Computed values

We ran rSCAN on Hf3TiRh4As4 (P-43m) and found that its volume of the conventional unit cell is 215.1 Å³, its number of formula units Z is 1 and its volume per atom is 17.93 Å³.